DFT results

At the r2SCAN+U level, NaCrSi2O6 (space group C2/c) (remark: the magnetic order is undecided) shows a magnetisation of 0.33 T and a lead of parallel spins over the best other order of 0.3 meV per magnetic atom.
At the DFT-r2SCAN level, triclinic Sr$_{2}$ScOsO$_{6}$ (space group P$\bar{1}$, #2) shows a magnetisation of 0.00 T and a lead of parallel spins over the best other order of -86 meV per magnetic atom.
According to r2SCAN+U, monoclinic FeOsO$_{4}$ (space group P2/c, #13) has a magnetisation of 0.37 T.
According to DFT-PBE, Cs2PtSb2 (space group Cmmm) has a magnetisation of 0.03 T, a size of the spin polarisation at Fermi level of 19 % and a lead of parallel spins over the best other order of 5 meV per magnetic atom.
According to DFT-r2SCAN, cubic vanadium(III) fluoride (space group Fd$\bar{3}$m, #227) has a magnetisation of 0.34 T and a lead of parallel spins over the best other order of 19 meV per magnetic atom.
At the DFT-HSE06 level, cubic Ba$_{2}$VWO$_{6}$ (space group Fm$\bar{3}$m, #225) shows a magnetisation of 0.00 T.
At the DFT-HSE06 level, cubic RuScBa₂O₆ (space group Fm3̄m, #225) shows a magnetisation of 0.00 T.